Computed values

With r²SCAN+rVV10, we obtain for Bi₂Sn₂Se₅ (bismuth tin selenide) in P2₁/m an elastic shear modulus of 16 GPa and a Young's modulus of 42 GPa.
With GGA-PBEsol, we obtain for NbVAu₂ intermetallic in P4/mmm (-1.5% isotropic strain within the (110) plane) a lowest optical phonon frequency at Γ (imaginary shown as negative) of 87.67 cm⁻¹.
Calculations on Ni2Cu2Sn3 in Amm2 with HSE06 hybrid DFT yield an E_f of 0.0 eV per atom.
Calculations on ZnSeO₃ (zinc selenite) in Pbca with r2SCAN meta-GGA yield a B0 of 57 GPa.
Calculations on Sb₂TeCl in R3̄m with r²SCAN+rVV10 yield a Te 5p orbital occupancy per atom of 4.2, an occupied Te 5p band center relative to the valence band maximum of -3.47 eV, a Cl 3p orbital occupancy per atom of 5.4 and an occupied Cl 3p band center relative to the valence band maximum of -4.33 eV.
With GAM, we obtain for CuSnBi intermetallic in F4̄3m a longitudinal acoustic velocity (polycrystalline average) of 2.797 km s⁻¹, an aggregate shear-wave velocity VS of 1.294 km s⁻¹ and a Debye temperature from elastic constants of 146.0 K.
Calculations on Al₃Zn₂Sn intermetallic in P4/mmm with HSE06 hybrid DFT yield a lowest optical phonon frequency at Γ (imaginary shown as negative) of -55.79 cm⁻¹.
With HSE06+SOC, we obtain for p-type carriers in Zn₄B₆O₁₂Te in I4̄3m (remark: The holes are so heavy that they may hop rather than move in bands, which the calculation assumes) a thermoelectric power at 900 K and a carrier density of 1e+18 cm⁻³ of 831 μV K⁻¹, a thermoelectric power at 900 K and a carrier density of 1e+19 cm⁻³ of 633 μV K⁻¹, a thermoelectric power at 900 K and a carrier density of 1e+20 cm⁻³ of 434 μV K⁻¹ and a thermoelectric power at 900 K and a carrier density of 1e+21 cm⁻³ of 232 μV K⁻¹.
Calculations on C₁₀H₃Cl₆NO in P2₁ with r²SCAN+rVV10 yield a shortest H–O bond length of 0.97 Å, a shortest C–H bond length of 1.08 Å, a shortest C–O bond length of 1.34 Å, a minimum C–C interatomic distance of 1.37 Å, a shortest C–N bond length of 1.38 Å and a shortest C–Cl bond length of 1.69 Å.
With r2SCAN meta-GGA, we obtain for the (103) surface of CuAl2Si2As5 in C2 a VBM depth below vacuum of 5.0 eV.
With r²SCAN+rVV10, we obtain for a fergusonite GdNbO₄(221̄)/monoclinic BiO₂(111) stack a work of separation of 1.66 J/m^2, a smallest cross-interface atomic separation of 2.13 Å and an interface dipole barrier of -0.66 eV.
Calculations on TiO₂ (titania) in Pnma with r²SCAN shifted to the HSE06 gap yield a direct absorption onset at α = 1 μm⁻¹ of 4.96 eV, a theoretical energy difference ΔE (absorption onset minus band gap) of 0.19 eV, a direct absorption onset at α = 10 μm⁻¹ of 5.07 eV, a direct-transition absorption coefficient α(589 nm) of 0.00 per μm and an ideal solar cell efficiency η (thickness L = 0.5 μm, direct absorption) of 0.0 %.
With r²SCAN+SOC, we obtain for p-type carriers in MgP₂ (magnesium phosphide) in Cmce (remark: The undoped crystal's own electrons and holes change the coefficient by 10 μV/K or more up to 10¹⁸ per cm³ at 900 K, and the second set's often at heavier doping and lower temperature too. Those values hang on the gap, and on giving electrons and holes the same relaxation time. r2SCAN usually makes a gap too narrow. HSE06 gives these bands a gap of 1.30 eV) a thermoelectric power at 300 K and a carrier density of 1e+18 cm⁻³ of 477 μV K⁻¹, a thermoelectric power at 300 K and a carrier density of 1e+19 cm⁻³ of 282 μV K⁻¹ and a thermoelectric power at 300 K and a carrier density of 1e+20 cm⁻³ of 114 μV K⁻¹.
Calculations on a Br atom occupying a Se lattice site in InSe₃ (indium selenide) in P1 (1a site (0.56, 0.9, 0.86), most favorable growth conditions for the defect) with r²SCAN+rVV10 with HSE06 band edges yield a defect formation energy at mid-gap of 1.19 eV.
With r2SCAN meta-GGA, we obtain for a Cl–Mo defect pair (Cl_Se–Mo_W) in 2H-tungsten(IV) selenide in P6₃/mmc a transition level ε(0/1+) measured from the VBM of 0.83 eV.
With r2SCAN meta-GGA, we obtain for Sc₂ZrGa₆ intermetallic in P6/mmm an ωp of 4.55 eV, a r.m.s. Fermi speed of 6.78 ×10⁵ m/s, a ρλ of 16.4 ×10⁻¹⁶ Ω m², a plasma frequency along the direction where it is lowest of 3.63 eV, a ħω_p (max) of 5.97 eV and a resistivity × MFP along the best axis of 9.74 ×10⁻¹⁶ Ω m².